Computed values

compound & space group & method & remark & result \\
\hline
BeH(BH4) & #24 & GGA-PBE & - & total magnetic moment 0.00 μB per formula unit \\
CrNiB3 & #63 & r2SCAN meta-GGA & - & total spin moment 0.00 μB per formula unit \\
ScGa4N5 & #156 & r2SCAN meta-GGA & the magnetic order is undecided & total magnetic moment 0.00 μB per formula unit \\
SrEuSi3Ge & #44 & r2SCAN meta-GGA & another spin order may be lower & magnetic moment per formula unit 6.85 μB \\
calcite-type GaBO3 & #167 & HSE06 hybrid DFT & - & total spin moment 0.00 μB per formula unit \\
CuSeO3 & P-1 & vdW-DF-cx & not the ground state & total magnetic moment per formula unit 0.97 μB \\
CsCrI3 & C2/c & r2SCAN+rVV10 & - & net magnetic moment 0.00 μB/formula unit \\
Zr2BCl & #194 & GGA-PBEsol & - & magnetic moment 0.00 μB per formula unit \\
Pd3CdPbS2 & #166 & r2SCAN meta-GGA & - & net magnetic moment 0.00 μB per formula unit \\
1T-CrTe2 & P-3m1 & LDA (VWN) & - & total spin moment 2.39 μB/formula unit \\
PbS2 & #140 & r2SCAN meta-GGA & - & net magnetic moment 0.00 μB per formula unit \\
RhSi29N40 & #6 & r2SCAN meta-GGA & the magnetic order is undecided & magnetic moment 1.00 μB per formula unit \\
BaB2O4 & R-3 & r2SCAN+rVV10 & - & net magnetic moment 0.00 μB per formula unit \\
FeRh6Al5 & #65 & r2SCAN meta-GGA & - & magnetic moment per formula unit 0.00 μB \\
Ca4GeSeS4 & C2/m & r2SCAN+rVV10 & - & magnetic moment 0.00 μB per formula unit \\
Ru7B3 & P63mc & r2SCAN meta-GGA & - & magnetic moment 0.00 μB per formula unit \\
FeRh2Al3 & #123 & r2SCAN meta-GGA & - & total spin moment per formula unit 0.00 μB \\
TcTe2 & #12 & vdW-DF3-opt2 & - & total magnetic moment 0.00 μB per formula unit \\
Co3Cu3Al2 & #38 & WC & another spin order may be lower & magnetic moment per formula unit 2.26 μB \\
NaCuSe & #194 & r2SCAN meta-GGA & - & net magnetic moment 0.00 μB/formula unit \\
CuPt2O4 & P42/mmc & r2SCAN meta-GGA & - & magnetic moment per formula unit 0.00 μB \\
GdScGe & I4/mmm & v2-sregTM & - & net moment m per formula unit 7.90 Bohr magnetons \\
MoCr7 & #166 & r2SCAN meta-GGA & - & magnetic moment 0.00 μB per formula unit \\
Mn6Fe6Pt2CoNi & #107 & GGA-PBEsol & doubtful; another spin order may be lower & total spin moment 11.35 μB per formula unit \\
BiPdIr2O6 & Cmmm & r2SCAN meta-GGA & - & magnetic moment per formula unit 0.00 μB \\
Ti6Ga2N & #164 & r2SCAN meta-GGA & - & total magnetic moment 0.00 μB/formula unit \\
LaNiO2 & #123 & PBEsol+SOC & - & magnetic moment 0.09 μB/formula unit \\
ScGa(BO3)2 & #148 & HSE06 hybrid DFT & - & magnetic moment 0.00 μB/formula unit \\
MnAlAsSe & #160 & r2SCAN meta-GGA & - & net magnetic moment 0.00 μB/formula unit \\
orthorhombic YAlO3 & - & HSE06 hybrid DFT & - & magnetic moment 0.00 μB/formula unit \\
GdNiO2 & P4/mmm & HSE06 hybrid DFT & another spin order may be lower & magnetic moment 7.97 μB/formula unit \\
KC6O3NH4 & #14 & HSE06+D3 & - & magnetic moment per formula unit 0.00 μB \\